Compound  Symmetry  System  Theory  Result
Au5CuSi  P4/mmm  -  r²SCAN  mean Bader charge (Cu) 0.42 e; mean Bader charge (Au) -0.29 e; mean Bader charge (Si) 1.04 e
Na2H2S  I4/mmm  -  r2SCAN shifted to the HSE06 gap  refractive index at long wavelengths 1.84; electronic permittivity 3.40; refractive index at 589 nm 1.90; birefringence at long wavelengths 0.163; birefringence at 589 nm 0.191; Abbe number 20
SmIr3B  Pm-3m  -  GGA-PBEsol  lattice constant a 4.209 Å; density 16.43 g/cm³; mean distance to the nearest neighbour 2.279 Å; shortest distance from B to its first shell of neighbours 2.104 Å; longest distance from B to its first shell of neighbours 2.104 Å
Sn2Zn9Ni12Ge  Cm  -  r²SCAN  energy of formation -0.20 eV/atom
IrRe  P-6m2  -  the Boltzmann equation for a metal (on r2SCAN's electron-phonon coupling, with PBEsol's spin-orbit correction)  mean free path of electrons at 300 K in r2SCAN, with any correction for spin-orbit coupling 6.8 nm; phonon-limited resistivity at 300 K in r2SCAN, with any correction for spin-orbit coupling 10.03 μΩ cm; resistivity at 300 K of a square wire 8 nm wide in r2SCAN, with any correction for spin-orbit coupling 13.1 μΩ cm; Drude lifetime of the electrons at 300 K in r2SCAN, with any correction for spin-orbit coupling 9.1 fs; ratio of the highest to the lowest resistivity by direction 1.14; phonon-limited resistivity at 300 K along the best direction 9.18 μΩ cm
BiS2  C2/m  at 300 kelvin  r2SCAN+rVV10  median speed (heat carriers along the best direction) 1.5 km/s; median lifetime (heat carriers along the best direction) 9.8 ps
In2AgCa3  P4/mmm  -  LAK  volume 28.7 Å³/atom
InBiF8  C2/c  -  HSE06+D3  volume 17.1 Å³/atom